DFT results

Task: estimate the DFT (r2SCAN) result for Cu9Al4 with 14 of 36 Cu atoms replaced by Co (remark: it fails the test of stability).
Answer: volume change on formation from the elements -4.35 %, energy of formation ΔEf -0.202 eV/atom and formation energy relative to competing phases 0.12 eV/atom

Task: estimate the DFT (r2SCAN) result for NiSb with 5 of 10 Sb atoms replaced by Bi.
Answer: volume change on formation from the elements -18.7 %, energy of formation ΔEf -0.113 eV/atom and formation energy relative to competing phases 0.015 eV/atom

Q: What does DFT (r2SCAN) give for bulk FeGa3?
A: The volume change on formation from the elements is -10.42 %, the energy of formation ΔEf is -39.76 kJ/mol, the formation energy relative to competing phases is -15.20 kJ/mol, the Young modulus is 187.100 GPa, the B0 is 118.3 GPa and the shear modulus (μ) is 75.7 GPa.

Task: estimate the DFT (r2SCAN) result for co-substituted Cu11Sb3 (Ag on 11/22 Cu sites, Zn on 3/6 Sb sites) (remark: it fails the test of stability).
Answer: volume change on formation from the elements -4.68 %, energy of formation ΔEf 0.0513 eV/atom and formation energy relative to competing phases 0.075 eV/atom

Q: What does DFT (r2SCAN) give for co-substituted Ni3In (Pt on 7/18 Ni sites, Al on 2/6 In sites)?
A: The volume change on formation from the elements is -8.78 %, the energy of formation ΔEf is -0.347 eV/atom and the formation energy relative to competing phases is 0.059 eV/atom.

Task: estimate the DFT (r2SCAN) result for bulk Ni2Ga.
Answer: volume change on formation from the elements -14.6 %, energy of formation ΔEf -87.3 kJ/mol and formation energy relative to competing phases 8.7 kJ/mol

Task: estimate the DFT (r2SCAN) result for NiIn with 6 of 12 Ni atoms replaced by Cu.
Answer: volume change on formation from the elements -5.51 %, energy of formation ΔEf -0.160 eV/atom and formation energy relative to competing phases -0.0060 eV/atom

Task: estimate the DFT (r2SCAN) result for Cu10Sn3 with In on 3 of 6 Sn sites.
Answer: volume change on formation from the elements -8.24 %, energy of formation ΔEf -0.0131 eV/atom and formation energy relative to competing phases 0.0136 eV/atom